First-principles data

Q: What does r²SCAN+rVV10 give for W3PtS6Se2 (C2/m, monoclinic)?
A: The unit-cell volume is 469.1 Å³, the number of formula units Z is 2 and the volume per atom is 19.55 Å³.